Simulation summary

formula & functional & shortest nearest-neighbour distance across the interface [Å] & dipole potential step across the interface [eV] \\
\hline
Ag(111) (Fm-3m) grown on BiO2(100) (C2/c) & r2SCAN+rVV10 & 2.31 & 0.552 \\